Simulation summary

Sr₄BiO₇ (P2₁), temp. 300 K | r2SCAN | lattice thermal conductivity: 1.5 W/(m K) | isotopically pure lattice thermal conductivity: 1.5 W/(m K) | lattice thermal conductivity in 100 nm grains: 1.2 W/(m K) | lattice thermal diffusivity: 0.67 mm²/s | isochoric heat capacity: 2.21 MJ/(m³ K) | heat capacity weighted anharmonic linewidth percent of frequency: 5.2
spinel Co₂FeS₄, temp. 600 K | r2SCAN | lattice thermal conductivity: 7.0 W/(m K) | isotopically pure lattice thermal conductivity: 7.1 W/(m K) | lattice thermal conductivity in 100 nm grains: 4.8 W/(m K) | lattice thermal diffusivity: 2.7 mm²/s | isochoric heat capacity: 2.59 MJ/(m³ K) | heat capacity weighted anharmonic linewidth percent of frequency: 1.5
CuBe₂GaSe₄ (I-42m), temp. 600 K | r2SCAN | lattice thermal conductivity (a): 7.8 W/(m K) | lattice thermal conductivity (b): 7.8 W/(m K) | lattice thermal conductivity (c): 6.6 W/(m K)
Sr₃(BO₃)₂ (strontium orthoborate) (R-3c), temp. 300 K | r2SCAN | lattice thermal conductivity: 1.3 W/(m K) | lattice thermal conductivity in 100 nm grains: 1.3 W/(m K) | lattice thermal diffusivity: 0.61 mm²/s | isochoric heat capacity: 2.14 MJ/(m³ K)
Al₂GeO₅ (Cmcm), temp. 300 K | r2SCAN | lattice thermal conductivity (a): 9.9 W/(m K) | lattice thermal conductivity (b): 10 W/(m K) | lattice thermal conductivity (c): 9.9 W/(m K)
orthorhombic manganese germanium nitride, temp. 300 K | r2SCAN | lattice thermal conductivity (a): 44 W/(m K) | lattice thermal conductivity (b): 38 W/(m K) | lattice thermal conductivity (c): 46 W/(m K)
Sr₂LaBiO₆ (P2₁/c), temp. 300 K | r2SCAN | lattice thermal conductivity (a): 2.0 W/(m K) | lattice thermal conductivity (b): 1.9 W/(m K) | lattice thermal conductivity (c): 1.9 W/(m K)
Ca₃WO₆ (tricalcium tungstate) (R-3), temp. 300 K | r2SCAN | lattice thermal conductivity: 6.5 W/(m K) | isotopically pure lattice thermal conductivity: 6.6 W/(m K) | lattice thermal conductivity in 100 nm grains: 4.0 W/(m K) | lattice thermal diffusivity: 2.8 mm²/s | isochoric heat capacity: 2.33 MJ/(m³ K) | heat capacity weighted anharmonic linewidth percent of frequency: 1.8
Ca4As2Se (Fd-3m), at 300 K | r2SCAN+rVV10 | lattice thermal conductivity: 4.2 W/(m K) | isotopically pure lattice thermal conductivity: 4.3 W/(m K) | lattice thermal conductivity in 100 nm grains: 2.6 W/(m K) | lattice thermal diffusivity: 3.5 mm²/s | isochoric heat capacity: 1.21 MJ/(m³ K) | heat capacity weighted anharmonic linewidth percent of frequency: 1.1
YAlSe₃ (Cmc2₁), temp. 300 K | r2SCAN+rVV10 | lattice thermal conductivity (a): 7.0 W/(m K) | lattice thermal conductivity (b): 0.79 W/(m K) | lattice thermal conductivity (c): 3.8 W/(m K)
IrAsSe (Pca2₁), temp. 600 K | r2SCAN | lattice thermal conductivity: 11 W/(m K) | isotopically pure lattice thermal conductivity: 11 W/(m K) | lattice thermal conductivity in 100 nm grains: 6.8 W/(m K) | lattice thermal diffusivity: 4.9 mm²/s | isochoric heat capacity: 2.28 MJ/(m³ K) | heat capacity weighted anharmonic linewidth percent of frequency: 0.47
α-neodymium(III) sulfide, temp. 300 K | r2SCAN | lattice thermal conductivity (a): 2.4 W/(m K) | lattice thermal conductivity (b): 3.8 W/(m K) | lattice thermal conductivity (c): 1.8 W/(m K); vs expt.: thermal conductivity 2.26 W/(m K) (α, 300 K), thermal conductivity 2.26 W/(m K) (α, 300 K, approximate)
Bi2S3 (R-3m), at 300 K | r2SCAN+rVV10 | lattice thermal conductivity (a): 3.6 W/(m K) | lattice thermal conductivity (b): 3.6 W/(m K) | lattice thermal conductivity (c): 1.1 W/(m K); vs expt.: Bi2S3 (Pnma): thermal conductivity 0.8 W/(m K) (undoped bulk), thermal conductivity 2 W/(m K)
Ba₂FeRuO₆ (Fm-3m), temp. 300 K | r2SCAN+U | lattice thermal conductivity: 5.8 W/(m K) | isotopically pure lattice thermal conductivity: 5.8 W/(m K) | lattice thermal conductivity in 100 nm grains: 4.3 W/(m K) | lattice thermal diffusivity: 2.2 mm²/s | isochoric heat capacity: 2.65 MJ/(m³ K) | heat capacity weighted anharmonic linewidth percent of frequency: 2.7
ZnMnTi₂O₆ (R3), temp. 600 K | r2SCAN+U | lattice thermal conductivity (a): 3.4 W/(m K) | lattice thermal conductivity (b): 3.4 W/(m K) | lattice thermal conductivity (c): 2.6 W/(m K)
bilayer ruthenate Ca₃Ru₂O₇, temp. 300 K | r2SCAN | lattice thermal conductivity (a): 5.4 W/(m K) | lattice thermal conductivity (b): 5.5 W/(m K) | lattice thermal conductivity (c): 6.6 W/(m K)
BaSrMnS₃ (Pnma), temp. 600 K | r2SCAN+rVV10 | lattice thermal conductivity (a): 1.3 W/(m K) | lattice thermal conductivity (b): 1.6 W/(m K) | lattice thermal conductivity (c): 1.0 W/(m K)
Ba₂Y₃Si₂O₈F₅ (Pba2), temp. 600 K | r2SCAN | lattice thermal conductivity (a): 1.2 W/(m K) | lattice thermal conductivity (b): 1.2 W/(m K) | lattice thermal conductivity (c): 0.93 W/(m K)
VS (vanadium monosulfide) (P6₃/mmc), temp. 300 K | r2SCAN | lattice thermal conductivity: 23 W/(m K) | isotopically pure lattice thermal conductivity: 23 W/(m K) | lattice thermal conductivity in 100 nm grains: 12 W/(m K) | lattice thermal diffusivity: 9.7 mm²/s | isochoric heat capacity: 2.35 MJ/(m³ K) | heat capacity weighted anharmonic linewidth percent of frequency: 0.88
La₂SnO₂S₃ (Pnma), temp. 300 K | r2SCAN | lattice thermal conductivity (a): 2.6 W/(m K) | lattice thermal conductivity (b): 1.1 W/(m K) | lattice thermal conductivity (c): 2.4 W/(m K)
hexagonal LiZnSb (P63mc), at 300 K | r2SCAN | lattice thermal conductivity: 2.1 W/(m K) | isotopically pure lattice thermal conductivity: 2.1 W/(m K) | lattice thermal conductivity in 100 nm grains: 1.7 W/(m K) | lattice thermal diffusivity: 1.1 mm²/s | isochoric heat capacity: 1.95 MJ/(m³ K) | heat capacity weighted anharmonic linewidth percent of frequency: 6.2
Y2Se2S (Immm), at 300 K | r2SCAN+rVV10 | lattice thermal conductivity: 8.3 W/(m K) | isotopically pure lattice thermal conductivity: 8.4 W/(m K) | lattice thermal conductivity in 100 nm grains: 5.3 W/(m K) | lattice thermal diffusivity: 5.8 mm²/s | isochoric heat capacity: 1.43 MJ/(m³ K) | heat capacity weighted anharmonic linewidth percent of frequency: 1.2
MgHfO₃ (magnesium hafnate) (R3c), temp. 300 K | r2SCAN | lattice thermal conductivity (a): 11 W/(m K) | lattice thermal conductivity (b): 11 W/(m K) | lattice thermal conductivity (c): 14 W/(m K)
In8As7P (F-43m), at 600 K | r2SCAN+rVV10 | lattice thermal conductivity: 10 W/(m K) | isotopically pure lattice thermal conductivity: 10 W/(m K) | lattice thermal conductivity in 100 nm grains: 4.0 W/(m K) | lattice thermal diffusivity: 6.8 mm²/s | isochoric heat capacity: 1.47 MJ/(m³ K) | heat capacity weighted anharmonic linewidth percent of frequency: 2.3